Pd$_3$AuAl$_4$ (R3); r²SCAN; DOS(E$_F$) 0.19 per eV per atom
CaPdGa3 (I4mm); r²SCAN; DOS(E$_F$) 0.37 per eV per atom
ScCrRh$_6$ (P4/mmm); r²SCAN; DOS(E$_F$) 0.91 per eV per atom
Sr$_3$Zn$_2$Si$_3$ (Cmcm); r²SCAN; DOS(E$_F$) 0.50 per eV per atom
Sc$_5$SnSi$_2$ (I4/mcm); r²SCAN; DOS(E$_F$) 0.94 per eV per atom
La$_2$AuZn$_2$ (C2/m); r²SCAN; DOS(E$_F$) 0.70 per eV per atom
AmHg$_2$Cd (Fm-3m); r²SCAN; DOS(E$_F$) 0.50 per eV per atom
Cs3In2I7 (I4/mmm); r2SCAN+rVV10; DOS(E$_F$) 0.15 per eV per atom
ZnIn4Sn (P21/c); r²SCAN; DOS(E$_F$) 0.40 per eV per atom
Zr$_6$Fe$_7$Al$_{16}$ (Fm-3m); r²SCAN; DOS(E$_F$) 0.48 per eV per atom
Sr$_2$Ni$_9$Ga (Cmmm); r²SCAN; DOS(E$_F$) 0.75 per eV per atom
Zr$_2$CS (zirconium carbosulfide) (R3m); r²SCAN; DOS(E$_F$) 0.078 per eV per atom
La$_4$IrGe$_3$ (Pmm2); r²SCAN; DOS(E$_F$) 0.76 per eV per atom
BaZnIn$_2$Ge (Imm2); r²SCAN; DOS(E$_F$) 0.24 per eV per atom
Y$_2$Au$_3$Sn (Pmm2); r²SCAN; DOS(E$_F$) 0.43 per eV per atom
LaRh$_2$PtB (P4/mmm); r²SCAN; DOS(E$_F$) 0.13 per eV per atom